With r2SCAN+U, we obtain for Sc2CrSbO8 [Cmmm] a mean spins with what they induce (Cr) of 1 μB.
With r2SCAN meta-GGA, we obtain for BiRu2O6 [P-31m] a mean spins with what they induce (Ru) of 2.36 μB.
Calculations on CoRhSb2 [P-3m1] with r2SCAN meta-GGA (remark: The state that began with all its spins parallel has lost its moments, and lies 6.3 meV per spin above this order in r2SCAN, which is far less than parallel spins do in the model. So its spins don't follow the model, and none of these values can be relied on) yield a mean spins with what they induce (Co) of 0.48 μB.
Calculations on MnRb2P2S6 [P2_1/c, No. 14] with r2SCAN+rVV10 yield a mean spins with what they induce (Mn) of 5 μB.
Calculations on InPdTi2 [P4/mmm, No. 123] with r2SCAN meta-GGA yield a mean spins with what they induce (Ti) of 1.01 μB.
Calculations on Pt2CaO6 [P-31m, No. 162] with r2SCAN meta-GGA yield a mean spins with what they induce (Pt) of 1 μB.
Calculations on V2WI12 [C2/m] with r2SCAN meta-GGA yield a mean spins with what they induce (V) of 2 μB.
With r2SCAN+rVV10, we obtain for TcCs2IBr5 [I4mm, No. 107] a mean spins with what they induce (Tc) of 3 μB.